First-principles data

With vdW-DF2, we obtain for tetragonal ZnCdSe₂ (space group P4̄m2, tetragonal) a unit cell volume of 115.7 Å³, a number of formula units Z of 1 and a volume per atom of 28.93 Å³. Calculations on orthorhombic ZrTaC₂ (space group Pmmn, orthorhombic) with mBEEF yield a unit cell volume (8 atoms) of 94.42 Å³. Calculations on trigonal Li₇Y₃Ag₂P₆ (space group P31m, trigonal) with r2SCAN meta-GGA yield a unit cell volume of 298.3 Å³ and a number of atoms in the cell of 18. Calculations on monoclinic GaAl₃As₂P₂ (space group Pm, monoclinic) with MS2 yield a unit cell volume of 172.5 Å³ and a number of formula units Z of 1. Calculations on trigonal Ga₆SbAs₅ (space group P3m1, trigonal) with GFN1-xTB (tight binding) yield a unit cell volume (12 atoms) of 298.9 Å³. Calculations on cubic ScZr₃O (space group Pm3̄m, cubic) with HSE06 hybrid DFT yield a unit cell volume (5 atoms) of 94.01 Å³ and a volume per atom of 18.80 Å³. With r2SCAN meta-GGA, we obtain for CdZnGe2As4 (space group I-4) a unit cell volume of 382.1 Å³, a number of atoms in the cell of 16 and a volume per atom of 23.88 Å³. With MACE-MPA-0 (machine-learned potential), we obtain for rhombohedral ZnSn₃S₄ (space group R3̄m, rhombohedral) a unit cell volume (hexagonal axes, Z = 3) of 546.9 Å³ and a volume per atom of 22.79 Å³. With DFT (PBE), we obtain for tetragonal SrSiH₈ (space group I4̄m2, tetragonal) a unit cell volume of 195.2 Å³ and a number of atoms in the cell of 20. With optB88-vdW, we obtain for trigonal TlNiAlF₆ (space group P312, trigonal) a unit cell volume (9 atoms) of 138.8 Å³ and a volume per atom of 15.42 Å³. Calculations on ZrIrSb (space group F-43m) with r2SCAN meta-GGA yield a unit cell volume of 253.7 Å³ and a number of formula units Z of 4. With r2SCAN+U, we obtain for monoclinic SrLaNiTaO₆ (space group Cm, monoclinic) a unit cell volume (100 atoms) of 1261 Å³ and a volume per atom of 12.61 Å³. With rev-vdW-DF2, we obtain for ScTeI (space group Pmmn) a unit cell volume of 199.4 Å³ and a number of formula units Z of 2. Calculations on CaAgGa2Si (space group Imm2) with PET-OMat-S (machine-learned potential) yield a unit cell volume (10 atoms) of 199.0 Å³ and a volume per atom of 19.90 Å³. With r2SCAN meta-GGA, we obtain for AuRhS2 (space group R-3m) a unit cell volume (hexagonal axes, 12 atoms) of 227.8 Å³. With AM05, we obtain for monoclinic Pb₂MgMoO₆ (space group C2/m, monoclinic) a unit cell volume of 250.8 Å³ and a number of formula units Z of 2.